Computed values

Nb$_{3}$Se$_{2}$S$_{4}$ (P3m1, trigonal) | r²SCAN+rVV10 | hull distance 31 meV per atom | cohesive energy (E$_{coh}$) 5.36 eV atom⁻¹ | electronic DOS g(E$_{F}$) 0.39 per eV per atom | bare linear specific-heat coefficient γ$_{b}$ 8.37 mJ/(mol K²) | volumetric mass density 4.90 g/cm3
Ca$_{12}$MgZn$_{6}$ (Im$\bar{3}$, cubic) | r2SCAN | hull distance 25 meV per atom | cohesive energy (E$_{coh}$) 2.02 eV atom⁻¹ | electronic DOS g(E$_{F}$) 0.78 per eV per atom | bare linear specific-heat coefficient γ$_{b}$ 35.0 mJ/(mol K²) | volumetric mass density 2.50 g/cm3
V3Cr2Al (P4/mmm) | r2SCAN | hull distance 103 meV per atom | cohesive energy (E$_{coh}$) 4.18 eV atom⁻¹ | electronic DOS g(E$_{F}$) 0.68 per eV per atom | bare linear specific-heat coefficient γ$_{b}$ 9.60 mJ/(mol K²) | volumetric mass density 5.84 g/cm3
zinc-blende beryllium selenide (BeSe) | r2SCAN | phonon contribution to the entropy (T = 50 K) 2.8 J/(mol K) | phonon contribution to the entropy (T = 100 K) 11.2 J/(mol K) | phonon contribution to the entropy (T = 200 K) 28.4 J/(mol K) | phonon contribution to the entropy (T = 298 K) 42.8 J/(mol K) | phonon contribution to the entropy (T = 600 K) 73.4 J/(mol K) | phonon contribution to the entropy (T = 1000 K) 97.8 J/(mol K)
CaY$_{3}$Au$_{2}$ (Pmc2$_{1}$, orthorhombic) | r2SCAN | hull distance 14 meV per atom | cohesive energy (E$_{coh}$) 4.23 eV atom⁻¹ | electronic DOS g(E$_{F}$) 0.85 per eV per atom | bare linear specific-heat coefficient γ$_{b}$ 12.06 mJ/(mol K²) | volumetric mass density 7.21 g/cm3 | SOC-corrected formation energy -0.714 eV atom⁻¹
BaSrAg2Sb2 (P-3m1) | r2SCAN | entropy S at T = 298.15 K 280.74 J/(mol K)
Ru3Co2Ni (P3m1) | PBEsol+DMFT | coefficient of the T-linear term in the electronic heat capacity 57.816 mJ/(mol K²)
Y$_{2}$Pd$_{3}$Ge$_{2}$ (C2/m, monoclinic) | r2SCAN | hull distance 67 meV per atom | cohesive energy (E$_{coh}$) 4.96 eV atom⁻¹ | electronic DOS g(E$_{F}$) 0.46 per eV per atom | bare linear specific-heat coefficient γ$_{b}$ 7.56 mJ/(mol K²) | volumetric mass density 8.14 g/cm3
Zr$_{5}$Ge$_{3}$Te (C2/c, monoclinic) | a learned potential, harmonic, on a structure that the potential relaxed and DFT didn't | upper edge divided by lower edge of the lowest-frequency gap in the phonon spectrum computed with a machine-learning force field (1 without a gap) 1 | zero-point vibrational energy (ZPVE) from a machine-learning interatomic potential 31.9 meV per atom | S$_{vib}$ (298 K, MLIP) 288.9 J/(mol K)
Sr3MgIn2 (Cmmm) | r2SCAN | hull distance 40 meV per atom | cohesive energy (E$_{coh}$) 2.37 eV atom⁻¹ | electronic DOS g(E$_{F}$) 0.64 per eV per atom | bare linear specific-heat coefficient γ$_{b}$ 9.06 mJ/(mol K²) | volumetric mass density 4.17 g/cm3
BaYF5 (C2/c) | r2SCAN | C$_{V}$ at 50 K 31.5 J/(mol K) | C$_{V}$ at 100 K 81.9 J/(mol K) | C$_{V}$ at 200 K 135.8 J/(mol K) | C$_{V}$ at 298 K 154.7 J/(mol K) | C$_{V}$ at 600 K 169.4 J/(mol K) | C$_{V}$ at 1000 K 172.9 J/(mol K)
NiAl3 with Pt on 4 of 8 Ni sites | r2SCAN | reaction volume change ΔV/V$_{0}$ (elements → compound) 1.15 % | formation enthalpy -0.549 eV/atom | formation energy relative to competing phases 0.024 eV/atom
CaCdZn2Se4 (I-42m) | r²SCAN+rVV10, harmonic, at constant volume | constant-volume heat capacity at 298 K (r2SCAN, harmonic approximation) 190.4 J/(mol K)
Y$_{2}$CuP$_{2}$O (C2/m, monoclinic) | r2SCAN | phonon contribution to the entropy (T = 50 K) 12.6 J/(mol K) | phonon contribution to the entropy (T = 100 K) 46.8 J/(mol K) | phonon contribution to the entropy (T = 200 K) 112.8 J/(mol K) | phonon contribution to the entropy (T = 298 K) 163.2 J/(mol K) | phonon contribution to the entropy (T = 600 K) 261.0 J/(mol K) | phonon contribution to the entropy (T = 1000 K) 336.0 J/(mol K)
ZrTi$_{2}$O (Cmmm, orthorhombic) | r2SCAN | hull distance 0.0 meV per atom | cohesive energy (E$_{coh}$) 6.03 eV atom⁻¹ | electronic DOS g(E$_{F}$) 0.57 per eV per atom | bare linear specific-heat coefficient γ$_{b}$ 5.40 mJ/(mol K²) | volumetric mass density 5.69 g/cm3
Sc5Au2 (Ibam) | r2SCAN | hull distance 75 meV per atom | cohesive energy (E$_{coh}$) 4.39 eV atom⁻¹ | electronic DOS g(E$_{F}$) 0.45 per eV per atom | bare linear specific-heat coefficient γ$_{b}$ 7.42 mJ/(mol K²) | volumetric mass density 6.76 g/cm3 | SOC-corrected formation energy -0.573 eV atom⁻¹